Simulation summary

| crystal | symmetry | functional | result |
|---|---|---|---|
| InCaO6I | P312 | PBEsol | cell volume 122.5 Å³; number of formula units Z 1 |
| TiAg2Al5 | I4/mmm | HSE12 | unit cell volume (Z = 2) 257.4 Å³ |
| Ba3Th2ZrAs6 | C2/m | r²SCAN+rVV10 | unit-cell volume (Z = 2) 720.2 Å³ |
| Cr2Ra3Se6 | R-3c | r2SCAN | unit cell volume (hexagonal axes) 1885 Å³; number of atoms in the cell 66 |